{"compound": "CaMn2GeN4", "space_group": "Pc", "method": "DFT (r2SCAN)", "largest atomic magnetic moment [Bohr magnetons]": 3.55, "saturation magnetization [T]": 0.00, "ferromagnetic stabilization energy relative to the lowest competing magnetic order [meV per magnetic atom]": -82}